Computed values

Within r2SCAN, PtZn3 (#139) is found to have an energy above hull (E_hull) of 0.0 meV atom⁻¹, an E_coh of 2.96 eV per atom, a density of states at the Fermi level of 0.21 per eV per atom, an unrenormalized Sommerfeld coefficient γ_0 of 2.04 mJ/(mol K²), a crystal density of 11.66 g/cm³ and a spin-orbit-corrected formation energy per atom of -0.426 eV per atom.

Cs3In2H4 (#15) was studied in r2SCAN+rVV10, where its energy above hull (E_hull) equals 72 meV atom⁻¹, its E_coh equals 2.10 eV per atom, its density of states at the Fermi level equals 0.18 per eV per atom, its unrenormalized Sommerfeld coefficient γ_0 equals 3.87 mJ/(mol K²) and its crystal density equals 3.86 g/cm³.

Within r2SCAN, ScAg2Sn (Pmmn) is found to have an energy above hull (E_hull) of 84 meV atom⁻¹, an E_coh of 3.55 eV per atom, a density of states at the Fermi level of 0.39 per eV per atom, an unrenormalized Sommerfeld coefficient γ_0 of 3.64 mJ/(mol K²), a crystal density of 7.82 g/cm³ and a spin-orbit-corrected formation energy per atom of -0.291 eV per atom.

Within r2SCAN, Pd3AgSb (P21/m) is found to have an energy above hull (E_hull) of 58 meV atom⁻¹, an E_coh of 3.83 eV per atom, a density of states at the Fermi level of 0.34 per eV per atom, an unrenormalized Sommerfeld coefficient γ_0 of 3.95 mJ/(mol K²), a crystal density of 10.98 g/cm³ and a spin-orbit-corrected formation energy per atom of -0.285 eV per atom.

Within PBEsol+DMFT, Sc3CoAg2 (P4/mmm) (+2.25% biaxial strain in the (001) plane) is found to have a Sommerfeld coefficient γ of 14.028 mJ/(mol K²).

CaAl (#59) was studied in r2SCAN, where its energy above hull (E_hull) equals 0.0 meV atom⁻¹, its E_coh equals 3.13 eV per atom, its density of states at the Fermi level equals 0.46 per eV per atom, its unrenormalized Sommerfeld coefficient γ_0 equals 2.14 mJ/(mol K²) and its crystal density equals 2.13 g/cm³.

Hf0.77Al0.15Zr0.08O1.35N0.38 glass was studied in r2SCAN+rVV10 (remark: a learned potential made the glass), where its vibrational entropy S_vib at 300 K equals 2.33 k_B per atom and its zero-point vibrational energy equals 70.7 meV atom⁻¹.

VNb (#65) was studied in PBEsol+DMFT, where its Sommerfeld coefficient γ equals 9.918 mJ/(mol K²). When VNb (Im-3m) is measured, the Sommerfeld coefficient is 16.4 mJ/(mol K²).

Mg2Be8Se7S3 (P-4m2) (element: Mg) was studied in a learned potential, harmonic, at constant volume, without any electrons' part, on a structure that the potential relaxed and DFT didn't, where its MLIP harmonic C_V(298 K) equals 396 J/(mol K).

YScSi2O7 (P2/c) was studied in r2SCAN, harmonic, at constant volume, where its molar heat capacity at constant volume at 298 K (harmonic, r²SCAN) equals 185 J/(mol K).

Within r2SCAN, NaCd(CO3)2 (#15) is found to have an energy above hull (E_hull) of 82 meV atom⁻¹, an E_coh of 4.89 eV per atom, a density of states at the Fermi level of 0.31 per eV per atom, an unrenormalized Sommerfeld coefficient γ_0 of 7.3 mJ/(mol K²) and a crystal density of 3.47 g/cm³.

Within PBEsol+DMFT, Hf2CrB6 (P6/mmm) is found to have a Sommerfeld coefficient γ of 49.617 mJ/(mol K²).

Hf3Rh2Pd (#123) was studied in r2SCAN, where its energy above hull (E_hull) equals 73 meV atom⁻¹, its E_coh equals 6.46 eV per atom, its density of states at the Fermi level equals 0.78 per eV per atom, its unrenormalized Sommerfeld coefficient γ_0 equals 10.98 mJ/(mol K²), its crystal density equals 13.38 g/cm³ and its spin-orbit-corrected formation energy per atom equals -0.791 eV per atom.

Within r2SCAN+rVV10, KLiTiSe3 (#15) is found to have an isochoric molar heat capacity at 50 K of 55.8 J/(mol K), an isochoric molar heat capacity at 100 K of 98.4 J/(mol K), an isochoric molar heat capacity at 200 K of 130.2 J/(mol K), an isochoric molar heat capacity at 298 K of 139.8 J/(mol K), an isochoric molar heat capacity at 600 K of 147.0 J/(mol K) and an isochoric molar heat capacity at 1000 K of 148.8 J/(mol K).

Within r2SCAN, Ca3NiSn4 (Pmmn) is found to have an energy above hull (E_hull) of 125 meV atom⁻¹, an E_coh of 3.48 eV per atom, a density of states at the Fermi level of 0.52 per eV per atom, an unrenormalized Sommerfeld coefficient γ_0 of 9.76 mJ/(mol K²), a crystal density of 5.19 g/cm³ and a spin-orbit-corrected formation energy per atom of -0.492 eV per atom.

Within PBEsol+DMFT, Co4Ni (#71) (+2.4% biaxial strain in the (100) plane, other dimensions held) is found to have a Sommerfeld coefficient γ of 101.70 mJ/(mol K²).